DFT (r2SCAN) run on MnPbSTe (space group R3m, #160) (remark: not the ground state) finished: cell volume (hexagonal axes, Z = 3) = 305.5 Å³
DFT (PBEsol) run on In2Ga2AlAs2Sb3 (space group Cm, #8) finished: volume of the unit cell = 566.0 Å³, number of formula units Z = 2, volume per atom = 28.30 Å³
MACE-MPA-0 (machine-learned potential) run on BaCa3O4 (space group C2/m, #12) finished: unit cell volume = 258.2 Å³, number of formula units Z = 2, volume per atom = 16.14 Å³
r2SCAN+rVV10 run on YF3 (space group P-3c1) finished: volume of the unit cell = 272.4 Å³, number of atoms in the cell = 24